DFT results

r²SCAN+rVV10 run on beta-oxygen finished: unit cell volume (hexagonal axes) = 93.23 Å³, number of atoms in the cell = 6, volume per atom = 15.54 Å³
r²SCAN+U run on CaFeVO4 [No. 14] finished: unit cell volume (Z = 4) = 297.9 Å³, volume per atom = 10.64 Å³